First-principles data

1. LuCu2 in Imma: DFT (r2SCAN) free-carrier plasma energy without interband screening 5.03 eV, unscreened plasma energy (minimum over polarisation directions) 4.20 eV, lowest plasmon frequency 6.19 eV, −ε′/ε″ (633 nm) 1.1, solar absorptance αs (opaque) 30 %, T_lum (film thickness 10 nm) 37 %
2. monoclinic K₂PaU₂Se₆ in #12: r²SCAN+rVV10 electric field gradient Vzz at K -1.13 ×10²¹ V/m², EFG asymmetry parameter η at the K site 0.06, modulus of the potassium nuclear quadrupole coupling e²Qq/h 1.64 MHz, highest pure quadrupole resonance frequency of potassium 0.822 MHz